Task: estimate the r2SCAN result for tetragonal RhVO4 (rhodium orthovanadate) (I4_1md).
Answer: total spin moment 0.00 μB per formula unit

Q: What does PBEsol give for orthorhombic ThRhAs (Pnma)?
A: The magnetic moment is 0.00 μB/formula unit.

Q: What does r2SCAN give for VIrAs (Pnma)?
A: The total magnetic moment per formula unit is 0.00 μB.

Q: What does r2SCAN give for ScAl3N4 (Cm)?
A: The magnetic moment is 0.00 μB/formula unit.